DFT results

[derived from HSE06, and from the study of doping limits (r2SCAN, against HSE06's band edges)] CuAlSi₂TeS₅ (P2, monoclinic): width of the Fermi-level window between the doping limits = 0.67 eV
[derived from HSE06, and from the study of doping limits (r2SCAN, against HSE06's band edges)] In₅P₃Te₃ (Pmm2, orthorhombic): width of the Fermi-level window between the doping limits = 1.04 eV
[derived from HSE06, and from the study of doping limits (r2SCAN, against HSE06's band edges)] magnesium cadmium platinum oxide MgCdPtO₄ (P4₁22, tetragonal): width of the Fermi-level window between the doping limits = 1.57 eV